olivine MgFeSiO4 by PBE+U -> volume of the conventional unit cell 310.0 Å³, number of atoms in the cell 28, volume per atom 11.07 Å³
WC-type vanadium mononitride in P-6m2, #187 by MACE-MPA-0 (machine-learned potential) -> volume of the unit cell 17.51 Å³, number of formula units Z 1